DFT results

r2SCAN+U+rVV10 gives the (010) facet of TiCrIn₂F₈ (P-1) (terminated by a half layer of In over 2 F) a surface energy of 0.3 J/m2.

r2SCAN meta-GGA predicts that the (20-21) facet of Pt₂CaB (P6₂22) has a surface energy of 1.4 J/m2.

r2SCAN meta-GGA predicts that the (100) facet of CdAuCa (Pnma) has a surface energy of 0.9 J/m2.

r2SCAN meta-GGA predicts that the (10-10) surface of Mg2Pd3Sb (P-3m1) has a surface energy of 1.0 J/m2.

r2SCAN meta-GGA predicts that the (100) facet of Ta₃HfC₄ (Pm-3m) has a surface energy of 1.7 J/m2.

PET-OMat-S (machine-learned potential) gives the (110) surface of BaPdIn (P213) (10.1 Å film) a surface energy of 0.4 J/m2.

r2SCAN meta-GGA predicts that the (001) facet of Cr₂Zr (I4₁/amd) (terminated by a half layer of Cr over Zr) has a surface energy of 2.0 J/m2.

r2SCAN+rVV10 predicts that the (110) facet of NO₂F (nitryl fluoride) (Cc) has a surface energy of 0.1 J/m2.

HSE06 hybrid DFT gives the (110) facet of ordered Mg₀.₂Zn₀.₈Rh (P4/mmm) (4.2 Å film) (remark: doubtful: it includes the strain energy of another functional's geometry) a surface energy of 1.8 J/m2.

r2SCAN+rVV10 predicts that the (100) facet of AlMn₄V₃ (Pmmm) has a surface energy of 2.3 J/m2.

r2SCAN+rVV10 gives the (110) facet of Al₄AgNi₃ (P4/mmm) (8.1 Å film) a surface energy of 1.8 J/m2.

r2SCAN meta-GGA predicts that the (001) facet of W₃Nb (Immm) has a surface energy of 3.2 J/m2.